DFT results

AM05 gives Mn2SiO4 in Fd-3m (remark: not the ground state) a total spin moment of 9.75 μB per formula unit.

r²SCAN+rVV10 predicts that Tl3AsSe3 in R3m has a total spin moment of 0.00 μB per formula unit.

r²SCAN+rVV10 gives BiAuCa in F-43m a total spin moment of 0.00 μB per formula unit.

r2SCAN meta-GGA gives CsZnF4 in C2/c a total spin moment of 0.00 μB per formula unit.

r²SCAN+rVV10 predicts that SiAsO3F in Pnma has a total spin moment of 0.00 μB per formula unit.

r2SCAN meta-GGA gives Hf2TaC in C2 a total spin moment of 0.00 μB per formula unit.

r²SCAN+U gives YMnCrO6 in P-31c a total spin moment of 4.00 μB per formula unit.

r²SCAN+U predicts that NiZnBa2O5 in Amm2 has a total spin moment of 0.00 μB per formula unit.

r2SCAN meta-GGA predicts that GaNiLu in P-62m has a total spin moment of 0.00 μB per formula unit.

BLYP predicts that L12 IrMn3 in Pm-3m has a total spin moment of 1.6 μB per formula unit.

DFT (PBE) gives colquiriite-type VCaLiF6 in P-31c a total spin moment of 2.00 μB per formula unit.

HISS predicts that Mn2Pt2PdCo4 in C2/m (remark: another spin order may be lower) has a total spin moment of 16.71 μB per formula unit.

r²SCAN+U+rVV10 gives Mo3NiF20 in P-1 (remark: the magnetic order is undecided) a total spin moment of 2.00 μB per formula unit.

r2SCAN meta-GGA predicts that Ni3Ga in I4/mmm has a total spin moment of 0.78 μB per formula unit.

PBE+U predicts that Cr3Sr5O10 in I4/mmm (remark: another spin order may be lower) has a total spin moment of 1.12 μB per formula unit.

DFT (PBE) gives V2IrIn3 in P63/mmc a total spin moment of 0.00 μB per formula unit.